compound  case  theory  enthalpy of solution of Te substituting for Si [eV]  enthalpy of solution of Te substituting for Si at the solubility limit [eV]  change in supercell volume on replacing one silicon atom with tellurium [Å^3]
Ti3P-type Ta₃Si  dilute Te impurity  r²SCAN  0.52  1.38  8.9